Computed values

With derived from Berry phases for the Born charges (r2SCAN+U), we obtain for O$_{10}$SrV$_4$ (P$\bar{1}$, no. 2) a largest principal Born charge of V of 5.94 e.